Calculated properties

According to r²SCAN, rhombohedral MgMnCr₂Se₆ [R3] has a ⟨V_Bader⟩(Mg) of 5.9 Å^3, a ⟨V_Bader⟩(Mn) of 10.6 Å^3, a ⟨V_Bader⟩(Cr) of 10.9 Å^3 and a ⟨V_Bader⟩(Se) of 28.0 Å^3. At the r²SCAN level, tetragonal Mg₅Cu₃ [P4/mmm] shows a ⟨V_Bader⟩(Mg) of 8.2 Å^3 and a ⟨V_Bader⟩(Cu) of 31.3 Å^3. According to r²SCAN, Ti5MoMn4 [P4/mmm] has a ⟨V_Bader⟩(Ti) of 11.3 Å^3, a ⟨V_Bader⟩(Mo) of 21.4 Å^3 and a ⟨V_Bader⟩(Mn) of 18.2 Å^3. At the r2SCAN+rVV10 level, orthorhombic BPBr₆ [Pnma] shows a ⟨V_Bader⟩(B) of 4.3 Å^3, a ⟨V_Bader⟩(P) of 12.8 Å^3 and a ⟨V_Bader⟩(Br) of 35.9 Å^3. At the r²SCAN level, rhombohedral BaNi₁₂B₆ [R3̄m] shows a ⟨V_Bader⟩(Ba) of 21.4 Å^3, a ⟨V_Bader⟩(Ni) of 10.6 Å^3 and a ⟨V_Bader⟩(B) of 8.1 Å^3. At the r²SCAN level, AgAl2O2(AsO4) [C2/c] shows a ⟨V_Bader⟩(Ag) of 19.8 Å^3, a ⟨V_Bader⟩(Al) of 3.4 Å^3, a ⟨V_Bader⟩(As) of 7.6 Å^3 and a ⟨V_Bader⟩(O) of 15.3 Å^3. According to r²SCAN, orthorhombic Sc₅AgIn₆ [Immm] has a ⟨V_Bader⟩(Sc) of 13.5 Å^3, a ⟨V_Bader⟩(Ag) of 22.5 Å^3 and a ⟨V_Bader⟩(In) of 29.0 Å^3. According to r²SCAN, tetragonal Rh₂MnAl [P4/mmm] has a ⟨V_Bader⟩(Rh) of 19.4 Å^3, a ⟨V_Bader⟩(Mn) of 10.5 Å^3 and a ⟨V_Bader⟩(Al) of 5.1 Å^3. At the r2SCAN+rVV10 level, monoclinic AuBO₃ [P2₁/c] shows a ⟨V_Bader⟩(Au) of 17.2 Å^3, a ⟨V_Bader⟩(B) of 1.6 Å^3 and a ⟨V_Bader⟩(O) of 13.0 Å^3. According to r²SCAN, tetragonal Sc₂Pt₂In [P4/mbm] has a ⟨V_Bader⟩(Sc) of 10.5 Å^3, a ⟨V_Bader⟩(Pt) of 25.5 Å^3 and a ⟨V_Bader⟩(In) of 23.1 Å^3. According to r2SCAN+rVV10, C16H17ClN4OS [P-1] has a ⟨V_Bader⟩(C) of 9.2 Å^3, a ⟨V_Bader⟩(H) of 5.7 Å^3, a ⟨V_Bader⟩(O) of 16.5 Å^3, a ⟨V_Bader⟩(N) of 15.7 Å^3, a ⟨V_Bader⟩(S) of 33.5 Å^3 and a ⟨V_Bader⟩(Cl) of 29.8 Å^3. According to r²SCAN, olivine-type Ca₂SiS₄ has a ⟨V_Bader⟩(Ca) of 13.8 Å^3, a ⟨V_Bader⟩(Si) of 5.8 Å^3 and a ⟨V_Bader⟩(S) of 34.7 Å^3. At the r²SCAN level, orthorhombic YIr₂Si₄ [Pnma] shows a ⟨V_Bader⟩(Y) of 13.6 Å^3, a ⟨V_Bader⟩(Ir) of 22.7 Å^3 and a ⟨V_Bader⟩(Si) of 12.6 Å^3. According to r2SCAN+rVV10, monoclinic C₁₀H₁₈Al₂N₂O₁₂ [C2] has a ⟨V_Bader⟩(N) of 9.1 Å^3, a ⟨V_Bader⟩(H) of 4.2 Å^3, a ⟨V_Bader⟩(Al) of 3.2 Å^3, a ⟨V_Bader⟩(C) of 6.6 Å^3 and a ⟨V_Bader⟩(O) of 16.1 Å^3. According to r2SCAN+rVV10, triclinic C₁₆H₁₂ClFO₃S [P1̄] has a ⟨V_Bader⟩(C) of 10.1 Å^3, a ⟨V_Bader⟩(H) of 6.4 Å^3, a ⟨V_Bader⟩(O) of 16.6 Å^3, a ⟨V_Bader⟩(S) of 6.8 Å^3, a ⟨V_Bader⟩(Cl) of 29.8 Å^3 and a ⟨V_Bader⟩(F) of 16.3 Å^3. At the r²SCAN level, cubic LaMgPt₄ [F4̄3m] shows a ⟨V_Bader⟩(La) of 19.5 Å^3, a ⟨V_Bader⟩(Mg) of 7.2 Å^3 and a ⟨V_Bader⟩(Pt) of 21.3 Å^3. According to r²SCAN, Ca4Ag3Ga [Pmm2] has a ⟨V_Bader⟩(Ca) of 16.2 Å^3, a ⟨V_Bader⟩(Ag) of 37.0 Å^3 and a ⟨V_Bader⟩(Ga) of 36.4 Å^3. According to r²SCAN, hexagonal AgZn₃ [P6̄m2] has a ⟨V_Bader⟩(Ag) of 16.8 Å^3 and a ⟨V_Bader⟩(Zn) of 14.4 Å^3. According to r²SCAN, monoclinic RhPt₅Zn₆ [P2/m] has a ⟨V_Bader⟩(Rh) of 16.1 Å^3, a ⟨V_Bader⟩(Pt) of 18.3 Å^3 and a ⟨V_Bader⟩(Zn) of 10.1 Å^3. According to r²SCAN, Gd2Co3Ge5 [C2/c] has a ⟨V_Bader⟩(Gd) of 16.7 Å^3, a ⟨V_Bader⟩(Co) of 13.8 Å^3 and a ⟨V_Bader⟩(Ge) of 17.6 Å^3. According to r2SCAN+U, monoclinic SrNiF₄ [P2₁/c] has a ⟨V_Bader⟩(Sr) of 16.7 Å^3, a ⟨V_Bader⟩(Ni) of 8.8 Å^3 and a ⟨V_Bader⟩(F) of 14.0 Å^3. At the r²SCAN level, hexagonal Hf₄C₂PS [P6̄m2] shows a ⟨V_Bader⟩(Hf) of 12.2 Å^3, a ⟨V_Bader⟩(C) of 14.6 Å^3, a ⟨V_Bader⟩(P) of 21.2 Å^3 and a ⟨V_Bader⟩(S) of 20.8 Å^3. At the r2SCAN+U level, rhombohedral Na₃In₃CrO₈ [R3̄m] shows a ⟨V_Bader⟩(Na) of 8.1 Å^3, a ⟨V_Bader⟩(In) of 12.1 Å^3, a ⟨V_Bader⟩(Cr) of 6.9 Å^3 and a ⟨V_Bader⟩(O) of 15.1 Å^3. According to r2SCAN+rVV10, monoclinic Cs₂KTl₃Br₆ [C2/m] has a ⟨V_Bader⟩(Cs) of 37.2 Å^3, a ⟨V_Bader⟩(K) of 22.6 Å^3, a ⟨V_Bader⟩(Tl) of 33.5 Å^3 and a ⟨V_Bader⟩(Br) of 42.3 Å^3.